r2SCAN+rVV10 gives Th$_3$Ni$_3$Sb$_4$ [I$\bar{4}$3d] a magnetic moment of 0.00 μB/formula unit.

r²SCAN gives Ta2GeB2 [Pmmn] a total spin moment of 0.00 μB per formula unit.

PBE gives CuPdO2 [Pmmm] a net moment of 0.00 μB/formula unit.

r2SCAN+U gives Ba2TiReO6 [P4/mmm] a net magnetic moment of 0.00 μB per formula unit.

r2SCAN+U predicts that K2PuO2Cl4 [C2/m] has a magnetic moment per formula unit of 2.00 μB.

rev-vdW-DF2 gives ZrSnSe$_4$ [Imm2] a magnetic moment per formula unit of 0.00 μB.

r2SCAN+rVV10 predicts that RbK2OCl [P4/mbm] has a total magnetic moment of 0.00 μB/formula unit.

r2SCAN+rVV10 predicts that Fe$_2$OBr$_4$ [C2/m] has a total spin moment of 0.00 μB per formula unit.

r²SCAN predicts that LiAg3 [I4/mmm] has a magnetic moment per formula unit of 0.00 μB.

r2SCAN+U predicts that Fr9Mn2O2F9 [I4/mmm] has a total magnetic moment per formula unit of 0.00 μ_B.

r²SCAN predicts that Cu$_2$CoGa [Fm$\bar{3}$m] (remark: another spin order may be lower) has a magnetic moment of 1.39 μB/formula unit.

r²SCAN predicts that PtSnSe [R3] has a total magnetic moment of 0.00 μB per formula unit.

HSEsol predicts that Li$_2$Ti$_3$Pd$_2$AuIn$_3$ [I4mm] (remark: the magnetic order is undecided) has a net magnetic moment of 0.35 μB/formula unit.

r²SCAN gives CaPaP2 [Fd-3m] a total magnetic moment of 0.50 μB/formula unit.

r²SCAN predicts that As$_2$SeS$_2$ [Cm] has a magnetic moment per formula unit of 0.00 μB.

HSEsol predicts that Cs2ZnBrCl3 [Pnma] has a magnetic moment per formula unit of 0.00 μB.